Calculated properties

monoclinic CuNiV2 (Pm, monoclinic) / r2SCAN meta-GGA / ΔH_f: -0.1 eV per atom
orthorhombic Bi3Na4Rb8As (Imm2, orthorhombic) / DFT-LDA (remark: doubtful: it includes the strain energy of another functional's geometry) / ΔH_f: -0.4 eV per atom
tetragonal Cu3Sr6N5 (P42mc, tetragonal) / r2SCAN meta-GGA / ΔH_f: -0.6 eV per atom
orthorhombic SnCuO3 (Pmma, orthorhombic) / MS0 (remark: doubtful: it includes the strain energy of another functional's geometry) / ΔH_f: -1.2 eV per atom
tetragonal GaCaN (P4/nmm, tetragonal) / r2SCAN+D3(BJ) (remark: doubtful: it includes the strain energy of another functional's geometry) / ΔH_f: -0.9 eV per atom
rhombohedral BiSnK (R3m, rhombohedral) / r2SCAN meta-GGA / ΔH_f: -0.4 eV per atom
trigonal Cu2Pt3 (P-3m1, trigonal) / r2SCAN meta-GGA / ΔH_f: -0.1 eV per atom
ZrSnS4 (C2/c) / rev-vdW-DF2 / ΔH_f: -1.0 eV per atom